Calculated properties

K7Mo7O24W (R3m) by DFT (r2SCAN) => smallest principal value of ħω_p 4.81 eV, ω_p,mid/ω_p,max (principal values) 1, solar absorptance α_s (flat surface) 40 %, luminous transmittance in daylight (10 nm film) 96 %, plasmonic quality factor −ε_1/ε_2 at 633 nm 2.14, reflectivity at 633 nm 64 %
Al4O8Si (C2/m), H_i defect by DD-RSH-CAM => (+/-) CTL above the VBM 5.83 eV, (+/-) CTL below the CBM 3.06 eV
B4H16Hf (P-43m) by r2SCAN+rVV10 (remark: has imaginary modes; without LO-TO splitting) => top zone-centre optical mode 2690 cm^-1
CoMn2Ti3 (P4/mmm) by DFT (r2SCAN) => saturation magnetisation μ_0M_s 0.089 T, spin polarization P at the Fermi energy -73 %